Simulation summary

Task: estimate the r²SCAN result for Rb2SrZn3F12 (space group R-3m).
Answer: spin polarization of the current -100 %

Task: estimate the r²SCAN+rVV10 result for InNp3Rb3S8 (space group R-3m).
Answer: spin polarization of the current 100 %